Computed values

Q: What does r²SCAN+rVV10 give for Na₂MgSnBr₆ (R3, #146)?
A: The in-plane (ab) electron effective mass is 1.4 mₑ and the effective electron mass in the c direction is 0.61 mₑ.

Task: estimate the r2SCAN meta-GGA result for CsLiMnS₂ (I4̄m2, #119).
Answer: in-plane (ab) electron effective mass 1.4 mₑ and effective electron mass in the c direction 7.2 mₑ

Q: What does r2SCAN meta-GGA give for Ta2Ni3Se8 (Pbam)?
A: The electron effective mass along [100] is 0.42 mₑ, the effective electron mass in the c direction is 0.71 mₑ and the b-axis electron effective mass is 1.0 mₑ.

Q: What does r2SCAN meta-GGA give for MgScRhO4 (Imma)?
A: The effective electron mass in the c direction is 0.65 mₑ, the electron effective mass along [100] is 0.70 mₑ and the b-axis electron effective mass is 0.78 mₑ.

Task: estimate the r²SCAN+rVV10 result for Nd3S2Cl5 (P21/c).
Answer: b-axis electron effective mass 1.6 mₑ, effective electron mass in the c direction 2.5 mₑ and me* (⊥ bc) 15 mₑ

Q: What does r2SCAN meta-GGA give for NaF₂ (Immm, #71)?
A: The b-axis electron effective mass is 1.1 mₑ and the electron effective mass along [100] is 36 mₑ.

Task: estimate the r²SCAN+rVV10 result for RbTlS₂ (I4/mcm, #140).
Answer: in-plane (ab) electron effective mass 0.55 mₑ and effective electron mass in the c direction 0.26 mₑ

Task: estimate the r²SCAN+rVV10 result for Mg₂HgTe₃ (Cc, #9).
Answer: electron effective mass along an axis tilted 2 degrees from [101] 0.17 mₑ, b-axis electron effective mass 0.19 mₑ and electron effective mass along an axis tilted 2 degrees from [101̄] 0.20 mₑ

Task: estimate the r2SCAN meta-GGA result for NaAgCdS₂ (P3m1, #156).
Answer: in-plane (ab) electron effective mass 0.15 mₑ and effective electron mass in the c direction 0.27 mₑ

Q: What does r²SCAN+rVV10 give for Pb₉O₄Br₁₀ (P4/n, #85)?
A: The in-plane (ab) electron effective mass is 1.2 mₑ and the effective electron mass in the c direction is 0.89 mₑ.

Task: estimate the r²SCAN+rVV10 result for BaPdP (P21/c).
Answer: b-axis electron effective mass 0.55 mₑ, effective electron mass at 4° to the c direction 0.83 mₑ and electron effective mass m* along a direction tilted 4° from the reciprocal axis a* 6.7 mₑ

Q: What does r2SCAN meta-GGA give for La5AcN6 (C2/m)?
A: The electron effective mass along an axis tilted 2 degrees from [101] is 0.25 mₑ, the b-axis electron effective mass is 0.26 mₑ and the electron effective mass along an axis tilted 2 degrees from [101̄] is 0.31 mₑ.

Q: What does r²SCAN+rVV10 give for NH₄CH₂NS₂ (Cc, #9)?
A: The effective electron mass at 14° to the a direction is 1.4 mₑ, the effective mass of electrons at an angle of 14° to the normal of the ab plane is 2.1 mₑ and the b-axis electron effective mass is 3.1 mₑ.

Q: What does r2SCAN meta-GGA give for Mg(HSO4)2 (P21/c)?
A: The b-axis electron effective mass is 0.52 mₑ, the effective electron mass at 13° to the c direction is 0.55 mₑ and the electron effective mass m* along a direction tilted 13° from the reciprocal axis a* is 0.58 mₑ.

Q: What does r2SCAN meta-GGA give for Y₆ReO₁₂ (R3̄, #148)?
A: The in-plane (ab) electron effective mass is 6.5 mₑ and the effective electron mass in the c direction is 4.4 mₑ.

Task: estimate the r2SCAN meta-GGA result for NaB(OH)4 (P212121).
Answer: b-axis electron effective mass 0.53 mₑ, electron effective mass along [100] 0.53 mₑ and effective electron mass in the c direction 0.57 mₑ